First-principles data

formula; symmetry; functional; result
Ag3Zn4Al4 intermetallic; P-1; r2SCAN meta-GGA; "Fermi-level DOS projected onto Ag 4d orbitals (per eV per Ag atom) 0.062; Fermi-level DOS projected onto Zn 3d orbitals (per eV per Zn atom) 0.010; Fermi-level DOS projected onto Al 3p orbitals (per eV per Al atom) 0.30"
CaNi3Si2 (calcium nickel silicide); C2/m; r2SCAN meta-GGA; "Fermi-level DOS projected onto Ca 3d orbitals (per eV per Ca atom) 0.43; Fermi-level DOS projected onto Ni 3d orbitals (per eV per Ni atom) 0.62; Fermi-level DOS projected onto Si 3p orbitals (per eV per Si atom) 0.42"
Sm2Te5; Cmcm; r2SCAN+rVV10; "Fermi-level DOS projected onto Sm 5d orbitals (per eV per Sm atom) 0.044; Fermi-level DOS projected onto Te 5s orbitals (per eV per Te atom) 0.013; Fermi-level DOS projected onto Te 5p orbitals (per eV per Te atom) 0.19"
Sr2ZnAl intermetallic; P2_1/m; r2SCAN meta-GGA; "Fermi-level DOS projected onto Sr 4d orbitals (per eV per Sr atom) 0.58; Fermi-level DOS projected onto Zn 3d orbitals (per eV per Zn atom) 0.007; Fermi-level DOS projected onto Al 3p orbitals (per eV per Al atom) 0.51"